DFT results

1. Nb4FeBe in P4/mcc: DFT-r2SCAN unit cell volume 185.6 Å³, number of atoms in the cell 12
2. PdSb6 in R-3: DFT-r2SCAN unit cell volume (hexagonal axes) 558.0 Å³, number of atoms in the cell 21